DFT results

r2SCAN+rVV10 predicts that Cu2GaMnTe4 [I-42m, No. 121] has a calculated band gap E$_g$ of the nonmetallic spin channel of 0.95 eV.
r2SCAN+rVV10 gives Cs2Pu2Cl7 [Cmmm] a calculated band gap E$_g$ of the nonmetallic spin channel of 5.32 eV.
DFT (r2SCAN) predicts that La$_8$O$_{21}$Pd$_4$ [P6$_3$cm] has a calculated band gap E$_g$ of the nonmetallic spin channel of 1.96 eV.
r2SCAN+U predicts that Y2CoO5 [Pnma] has a calculated band gap E$_g$ of the nonmetallic spin channel of 1.62 eV.
DFT (r2SCAN) gives CaGeSc [P4/nmm] a calculated band gap E$_g$ of the nonmetallic spin channel of 0.67 eV.
DFT (r2SCAN) gives As$_4$Na$_8$V [Fd$\bar{3}$m] a calculated band gap E$_g$ of the nonmetallic spin channel of 1.71 eV.
r2SCAN+U gives AsIrNiO$_6$ [P$\bar{3}$1c] a calculated band gap E$_g$ of the nonmetallic spin channel of 2.68 eV.
r2SCAN+U gives nickel(III) phosphate [C2] a calculated band gap E$_g$ of the nonmetallic spin channel of 2.50 eV.